| formula | symmetry | functional | result |
|---|---|---|---|
| Sr3Pt4In2 | C2/m, no. 12 | r²SCAN | field gradient Vzz (In) 19.0 ×10²¹ V/m²; field gradient's asymmetry (In) 0.23; quadrupole coupling size (In) 356 MHz; highest NQR line (In) 59.0 MHz |
| Rh2InP | Pmmn, no. 59 | r²SCAN | field gradient Vzz (P) 2.52 ×10²¹ V/m²; field gradient's asymmetry (P) 0.17 |
| HfNi9Al2 | P4/mmm | r²SCAN | field gradient Vzz (Hf) 1.75 ×10²¹ V/m²; field gradient's asymmetry (Hf) 0.00; quadrupole coupling size (Hf) 142 MHz; highest NQR line (Hf) 30.5 MHz; field gradient Vzz (Al) -0.05 ×10²¹ V/m²; field gradient's asymmetry (Al) 0.00 |
| RbCuMgSe2 | Cmme, no. 67 | r2SCAN+rVV10 | field gradient Vzz (Rb) 1.52 ×10²¹ V/m²; field gradient's asymmetry (Rb) 0.14; quadrupole coupling size (Rb) 4.91 MHz; highest NQR line (Rb) 2.46 MHz; field gradient Vzz (Cu) -9.77 ×10²¹ V/m²; field gradient's asymmetry (Cu) 0.39 |
| ScMgRuPd | P4mm | r²SCAN | field gradient Vzz (Pd) -4.84 ×10²¹ V/m²; field gradient's asymmetry (Pd) 0.00; quadrupole coupling size (Pd) 77.3 MHz; highest NQR line (Pd) 23.2 MHz |
| Ni7Ge | P-6m2, no. 187 | r²SCAN | field gradient Vzz (Ge) 0.61 ×10²¹ V/m²; field gradient's asymmetry (Ge) 0.00; quadrupole coupling size (Ge) 2.89 MHz; highest NQR line (Ge) 0.482 MHz |
| Lu3CuO6 | P-1 | r²SCAN | field gradient Vzz (Cu) -12.6 ×10²¹ V/m²; field gradient's asymmetry (Cu) 0.14; quadrupole coupling size (Cu) 66.8 MHz; highest NQR line (Cu) 33.5 MHz |
| TlCuTiTe3 | P21/m, no. 11 | r2SCAN+rVV10 | field gradient Vzz (Ti) -2.19 ×10²¹ V/m²; field gradient's asymmetry (Ti) 0.18; quadrupole coupling size (Ti) 13.1 MHz; highest NQR line (Ti) 2.80 MHz |
| NaCuTiTeSe2 | P21/m, no. 11 | r²SCAN | field gradient Vzz (Na) 0.44 ×10²¹ V/m²; field gradient's asymmetry (Na) 0.19; quadrupole coupling size (Na) 1.11 MHz; highest NQR line (Na) 0.560 MHz; field gradient Vzz (Cu) -0.48 ×10²¹ V/m²; field gradient's asymmetry (Cu) 0.32 |
| NaW2O2Cl6 | Imm2 | r2SCAN+U+rVV10 | field gradient Vzz (Na) 0.17 ×10²¹ V/m²; field gradient's asymmetry (Na) 0.27; quadrupole coupling size (Na) 0.432 MHz; highest NQR line (Na) 0.218 MHz |
| SrRh6Sb4 | P-6m2 | r²SCAN | field gradient Vzz (Sr) -2.21 ×10²¹ V/m²; field gradient's asymmetry (Sr) 0.00; quadrupole coupling size (Sr) 16.3 MHz; highest NQR line (Sr) 2.72 MHz |
| lead sulfide | Cmcm, no. 63 | r2SCAN+rVV10 | field gradient Vzz (Pb) -24.7 ×10²¹ V/m²; field gradient's asymmetry (Pb) 0.12; field gradient Vzz (S) 0.63 ×10²¹ V/m²; field gradient's asymmetry (S) 0.87; quadrupole coupling size (S) 1.05 MHz; highest NQR line (S) 0.589 MHz |